Computed values

zinc-blende BeS (space group F-43m) | PET-OMat-S (machine-learned potential) | unit cell volume (Z = 4) 116.0 Å³ | volume per atom 14.50 Å³
monoclinic AlIn<sub>6</sub>AsP<sub>2</sub>Sb<sub>4</sub> (space group No. 8) | DFT-PBEsol | unit cell volume 836.2 Å³ | number of formula units Z 2
monoclinic CuMg<sub>2</sub>N<sub>2</sub> (space group No. 12) | DFT-PBEsol | unit cell volume 248.7 Å³ | number of formula units Z 4
Mg4SSeTe2 (space group I4/mmm) | DFT-PBE | unit cell volume 742.1 Å³ | number of atoms in the cell 32
rhombohedral InYSe<sub>2</sub> (space group No. 166) | DFT-r2SCAN | unit cell volume (hexagonal axes) 343.2 Å³ | number of formula units Z 3 | volume per atom 28.60 Å³
tetragonal Al<sub>2</sub>In<sub>2</sub>AsSb<sub>3</sub> (space group No. 115) | DFT-r2SCAN | unit cell volume 242.9 Å³ | number of formula units Z 1
hexagonal Ga<sub>3</sub>Ti<sub>5</sub>O (space group No. 193) | DFT-PBEsol | unit cell volume 254.0 Å³ | number of formula units Z 2
spinel manganese thiochromite (space group No. 227) | DFT-r2SCAN | unit cell volume (Z = 8) 1032 Å³
3C-aluminum nitride | SevenNet-l3i5+D3(BJ) (machine-learned potential) | unit cell volume (8 atoms) 83.59 Å³
RbAgF3 (space group I4/mcm) | PET-MAD-S 1.6 (machine-learned potential) (remark: doubtful) | unit cell volume 331.2 Å³ | number of formula units Z 4
monoclinic Ge<sub>3</sub>Sn<sub>2</sub>SeTe<sub>4</sub> (space group No. 8) | PET-OMat-S (machine-learned potential) | unit cell volume 591.3 Å³ | number of formula units Z 2
tetragonal ZnErAsO (space group No. 129) | DFT-r2SCAN | unit cell volume 134.5 Å³ | number of atoms in the cell 8 | volume per atom 16.81 Å³
Sc4In4AlGaN10 (space group Pm) | DFT-PBEsol | unit cell volume (20 atoms) 225.2 Å³
monoclinic VNbHf<sub>6</sub>N<sub>8</sub> (space group No. 10) | DFT-r2SCAN (remark: doubtful) | unit cell volume (16 atoms) 179.5 Å³
orthorhombic Ga<sub>3</sub>Co<sub>4</sub>Sc<sub>2</sub> (space group No. 64) | DFT-r2SCAN | unit cell volume 518.4 Å³ | number of atoms in the cell 36
Hf2Mn4AuGa2C3 (space group Cmcm) | DFT-r2SCAN | unit cell volume 619.7 Å³ | number of formula units Z 4 | volume per atom 12.91 Å³
monoclinic BiSn<sub>2</sub>Au (space group No. 12) | DFT-r2SCAN | unit cell volume (8 atoms) 214.5 Å³
Sr2ScO3Cl (space group P4/nmm) | r2SCAN+D3(BJ)-ATM | unit cell volume (14 atoms) 232.5 Å³
monoclinic FeMnRb<sub>2</sub>S<sub>4</sub> (space group No. 5) | DFT-r2SCAN | unit cell volume (16 atoms) 440.2 Å³ | volume per atom 27.51 Å³
B2 IrTm | DFT-r2SCAN | unit cell volume 37.80 Å³ | number of formula units Z 1
rhombohedral Pb<sub>2</sub>Ca (space group No. 166) | DFT-r2SCAN | unit cell volume (hexagonal axes) 306.2 Å³ | number of formula units Z 3
AgGe2Te3 (space group Immm) | r2SCAN+rVV10 | unit cell volume 302.9 Å³ | number of formula units Z 2 | volume per atom 25.24 Å³
L12 ScGa3 (space group Pm-3m) | DFT-PBEsol | unit cell volume (Z = 1) 66.51 Å³
tetragonal Pd<sub>2</sub>RuLa<sub>3</sub> (space group No. 123) | DFT-r2SCAN | unit cell volume 143.2 Å³ | number of formula units Z 1
rhombohedral LiNaCsSb (space group No. 160) | OFR2 | unit cell volume (hexagonal axes, 12 atoms) 442.2 Å³ | volume per atom 36.85 Å³
tetragonal Ta<sub>8</sub>Ti (space group No. 139) | DFT-PBEsol | unit cell volume 315.0 Å³ | number of atoms in the cell 18 | volume per atom 17.50 Å³
orthorhombic Zn<sub>3</sub>AgCa<sub>2</sub> (space group No. 69) | DFT-r2SCAN | unit cell volume 1060 Å³ | number of formula units Z 8
rhombohedral ordered Mg<sub>0.5</sub>Cd<sub>0.5</sub>Se (space group No. 160) | DFT-HSE06 | unit cell volume (hexagonal axes, 12 atoms) 332.0 Å³
tetragonal Ga<sub>4</sub>In<sub>4</sub>Mg (space group No. 139) | PET-OMat-S (machine-learned potential) (remark: doubtful: it relaxed to a cell whose proportions differ from the given one's by over 8%) | unit cell volume (Z = 2) 411.1 Å³
CsCl-type thallium iodide (space group No. 221) | revPBE | unit cell volume (Z = 1) 85.04 Å³
monoclinic Sc<sub>6</sub>Se<sub>2</sub>S (space group No. 14) | DFT-r2SCAN | unit cell volume (18 atoms) 376.2 Å³
cubic ordered In<sub>0.75</sub>Al<sub>0.25</sub>As (space group No. 215) | r2SCAN+rVV10 | unit cell volume 213.0 Å³ | number of atoms in the cell 8